First-principles data

Within r2SCAN, the (100) surface of gamma-GeTe (Pnma) (remark: on (100), C next to Ge, H to Te) is found to have a barrier to splitting gaseous CH4 in r2SCAN of 2.572 eV, an energy of CH4's fragments side by side in r2SCAN of 1.98 eV and a transition-state energy for splitting CH4 in r2SCAN of 2.57 eV.